First-principles data

SrMg4O5 (space group C2/m) / r²SCAN / unit cell volume (20 atoms) 224.9 Å³
spinel magnesium thioaluminate / r²SCAN / unit cell volume 1052 Å³ / number of formula units Z 8
Li4Ta3Mo4Re3N16 (space group Amm2) / r²SCAN / unit cell volume (Z = 2) 594.0 Å³
MgMnSe₂ (space group Pmma) / r²SCAN / unit cell volume 161.9 Å³ / number of atoms in the cell 8
CaGe₂S₃ (space group P-3m1) / SevenNet-0 (machine-learned potential) / unit cell volume 126.9 Å³ / number of formula units Z 1
Hf₄N₃Sb₂ (space group P-3m1) / r²SCAN / unit cell volume (Z = 1) 150.5 Å³ / volume per atom 16.72 Å³
S₄Te₂Ti₂V (space group P3m1) / r²SCAN+D3(BJ) / unit cell volume (9 atoms) 195.3 Å³
Ge₂Si (space group Fm-3m) / SevenNet-l3i5 (machine-learned potential) / unit cell volume 236.1 Å³ / number of atoms in the cell 12
CdBeTe2 (space group I-42d) / HSE / unit cell volume 448.3 Å³ / number of atoms in the cell 16 / volume per atom 28.02 Å³
Ru₇Ti₂ (space group Fmmm) / r²SCAN / unit cell volume 523.6 Å³ / number of formula units Z 4
Be₂MgN₂ (space group P-3m1) / HSE / unit cell volume 37.60 Å³ / number of atoms in the cell 5
MoO₆Te (space group I4/m) / SevenNet-l3i5 (machine-learned potential) / unit cell volume (16 atoms) 215.2 Å³ / volume per atom 13.45 Å³